VZnF₄ in I4₁md, start: r²SCAN; spin-polarised G₀W₀@r²SCAN (with PBE+U's spin-orbit coupling added); QP gap E_g (G0W0/r2SCAN, with spin-orbit interaction): 3.68 eV; splitting between majority- and minority-spin CBMs in r²SCAN-based G0W0 with spin-orbit interaction: 0.00 eV; energy of the lowest unoccupied d level above the conduction band minimum (G0W0 on r2SCAN, with SOC): 2.66 eV